Calculated properties

At the r2SCAN+rVV10 level, DyAg(C₂O₄)(SO₄)·H₂O in C2/m (remark: 4f levels left out) shows an energy above hull of 53 meV/atom and a density of 4.21 g/cm³.
At the r2SCAN shifted to the HSE06 gap level, Na₂Ag₂NpSe₄ in C2/m shows a refractive index at long wavelengths of 2.58, an electronic permittivity of 6.65, a refractive index at 589 nm of 2.97, a birefringence at long wavelengths of 0.245, a birefringence at 589 nm of 0.471 and an onset of direct absorption at 1 per μm of 1.75 eV.
According to LDA, the (010) surface of In2B2PAs3 in Cm (5.6 Å film) has a surface electron affinity of 4.96 eV.
At the r²SCAN level, a CuSe₂ contact on 4H-SiC (0001̄) shows an interface energy of 1.06 J/m².
According to r2SCAN+rVV10 with HSE06 band edges, P on Se's site in AgIn3P2Se2 in P-4m2 (in the growth that favours it most) has a formation energy with Fermi level in mid gap of 1.00 eV.
At the r2SCAN+rVV10 level, Ge₃TeSe₂ in P3m1 shows an electron density of states mass of 0.80 m_e, an effective density of conduction states at 300 K of 1.8e+19 per cm³, a distance to the next conduction band of 0.41 eV, a hole mass of 0.34 m_e, a hole density of states mass of 1.4 m_e and an effective density of valence states at 300 K of 4e+19 per cm³.
At the HSE level, LiMnMoO₄F in Cc shows a calculated band gap of 3.32 eV.
According to rev-vdW-DF2, a 2D sheet of Ga₆Te₂Se₃S in Cm (1 layer) has a hole mass (harmonic mean over directions) of 0.473 m_e.
According to rVV10, C₈H₁₈N₂Te₄ in C2/m (at 2 GPa) has a volume of 11.2 Å³/atom.
According to r²SCAN, V₈N in P4₂/mnm has a mean Bader basin volume (V) of 12.7 Å³ and a mean Bader basin volume (N) of 9.6 Å³.
According to r²SCAN, the CsBF₄ (010) surface in Pnma (8.7 Å film) has a surface energy of 0.17 J/m2.
At the PET-OMAD-S (machine-learned potential) level, Be3Zn3Se5Te in P3m1 (remark: without LO-TO splitting) shows a highest zone-center phonon frequency of 534 cm-1.
At the r2SCAN+rVV10 with HSE06 band edges level, I4̄ ZnAl₂Se₄ (001) on top of P4₁2₁2 SiO₂ (001), fit 2 shows a valence offset (film less substrate) of 3.55 eV and a conduction offset (film less substrate) of -0.773 eV.
According to r2SCAN+rVV10 shifted to the HSE06 gap, C₁₀H₁₆ClN₃O₃ in P1̄ has a calculated onset above band gap of 0.06 eV, an onset of direct absorption at 10 per μm of 2.78 eV, a direct absorption at 589 nm of 0.00 per μm and an efficiency of an ideal solar cell 0.5 μm thick by direct absorption of 7.6 %.
At the r2SCAN with HSE06 band edges level, a N atom occupying an O lattice site in Sr₄Bi₂O₉ in P2₁/c (site 4e at 0.23 0.54 0.47) shows a transition level above valence band (+3/+2) of 0.98 eV, a transition level below conduction band (+3/+2) of 1.38 eV, a transition level above valence band (+2/-1) of 2.19 eV and a transition level below conduction band (+2/-1) of 0.17 eV.
At the GGA-PBEsol level, the (110) surface of Ti2MnFe in Fm-3m (8.3 Å film) shows a surface energy of 2.84 J/m2.
At the r2SCAN+rVV10 shifted to the HSE06 gap level, Fr₃MnH₅ in I4/mcm shows an onset of direct absorption at 1 per μm of 3.43 eV, a calculated onset above band gap of 0.41 eV, an onset of direct absorption at 10 per μm of 3.85 eV, a direct absorption at 589 nm of 0.00 per μm and an efficiency of an ideal solar cell 0.5 μm thick by direct absorption of 2.4 %.
According to r2SCAN+rVV10, PdTi₂S₆ in P1̄ has an elastic constant (C45) of 0.8 GPa, an elastic constant (C46) of 2.8 GPa and an elastic constant (C56) of 2.3 GPa.
At the r²SCAN level, IrPTe in Pca21 shows an elastic constant (C11) of 364 GPa, an elastic constant (C12) of 71.0 GPa, an elastic constant (C13) of 69.9 GPa, an elastic constant (C22) of 330 GPa, an elastic constant (C23) of 68.8 GPa and an elastic constant (C33) of 365 GPa.
According to r2SCAN+rVV10, Nd₂PmIn₃Te₆ in C2/m has a formation energy of -1.16 eV/atom.
At the r²SCAN level, SrGaPO in P63mc shows a mean phonon frequency (Sr) of 134 cm-1, a mean phonon frequency (Ga) of 187 cm-1, a mean phonon frequency (P) of 273 cm-1 and a mean phonon frequency (O) of 400 cm-1.
According to HSE06 with spin–orbit coupling, valence-band holes in Y₄Te₃Se₂S₂ in C2/m has a Seebeck coefficient at 900 K (doping 1e+18 per cm³) of 751 μV/K, a Seebeck coefficient at 900 K (doping 1e+19 per cm³) of 552 μV/K, a Seebeck coefficient at 900 K (doping 1e+20 per cm³) of 354 μV/K and a Seebeck coefficient at 900 K (doping 1e+21 per cm³) of 153 μV/K.
At the r2SCAN with spin–orbit coupling level, SrInAlTe₄ in P4/nbm (remark: The undoped crystal's own electrons and holes change the coefficient by 10 μV/K or more up to 10¹⁸ per cm³ at 900 K, and the second set's often at heavier doping and lower temperature too. Those values hang on the gap, and on giving electrons and holes the same relaxation time. r2SCAN usually makes a gap too narrow. HSE06 gives these bands a gap of 1.27 eV) shows a undoped carriers of each sign (600 K) of 3.6e+15 per cm³ and a undoped carriers of each sign (900 K) of 1.6e+17 per cm³.
According to HSE06 with spin–orbit coupling, conduction electrons in tetragonal YOF has a highest power factor over relaxation time (300 K) of 15 ×10¹⁰ W/(m K² s), a highest power factor over relaxation time (600 K) of 45 ×10¹⁰ W/(m K² s) and a highest power factor over relaxation time (900 K) of 71 ×10¹⁰ W/(m K² s).
At the r²SCAN level, Ca₃Ga₅ in Cmcm shows a volume of 22.1 Å³/atom.
According to LDA+SOC, In₄Sb₃Bi in P4̄3m has a lowest optical phonon at the zone centre (negative if imaginary) of 30.55 cm⁻¹.
At the r²SCAN level, a neutral Se-on-Au antisite in Au₃TaSe₄ in P4̄3m (32-atom cell, from the pure elements) shows a formation energy of 2.90 eV.
At the HSE06 with spin–orbit coupling level, conduction electrons in MgSeO₄ in Pnma shows a Seebeck coefficient at 600 K (doping 1e+18 per cm³) of -501 μV/K, a Seebeck coefficient at 600 K (doping 1e+19 per cm³) of -305 μV/K and a Seebeck coefficient at 600 K (doping 1e+20 per cm³) of -129 μV/K.
At the HSE level, Sr₂F₅ in Ibam shows a calculated gap of one spin of 9.90 eV.
According to r2SCAN+U, the BaV(PO₄)₂ (100) surface in C2/m (top layer O, then O, from the bulk band edges) has a surface ionization energy of 7.60 eV.
According to EAM (force field), AuAg in C2/m has a volume of 16.8 Å³/atom.
At the GGA-PBEsol level, Pb₃SnSe₄ in P4/mmm shows a lowest optical phonon at the zone centre (negative if imaginary) of 22.55 cm⁻¹.